Calculated properties

Cs3Ag2AcF9 (P-3m1) by r2SCAN => maximum ρλ over the transport axes 294 ×10⁻¹⁶ Ω m², transport spin polarization P_t -100 %
Ni5Si3 (P63/mcm) by r2SCAN => maximum ρλ over the transport axes 22.0 ×10⁻¹⁶ Ω m²
Ga4Zn6Sr (P-6m2) by r2SCAN => maximum ρλ over the transport axes 19.6 ×10⁻¹⁶ Ω m²
ZnCu5P (P4/mmm) by r2SCAN => maximum ρλ over the transport axes 9.47 ×10⁻¹⁶ Ω m²
CrCuK2S4 (Fddd) by r²SCAN+rVV10 => maximum ρλ over the transport axes 626 ×10⁻¹⁶ Ω m², transport spin polarization P_t 100 %
Au3Pd (Pmmn) by r2SCAN => maximum ρλ over the transport axes 12.1 ×10⁻¹⁶ Ω m²
Pt2ScLaSi2 (P-3m1) by r2SCAN => maximum ρλ over the transport axes 19.6 ×10⁻¹⁶ Ω m²
Nb2Se (P4/nmm) by r²SCAN+rVV10 => maximum ρλ over the transport axes 39.3 ×10⁻¹⁶ Ω m²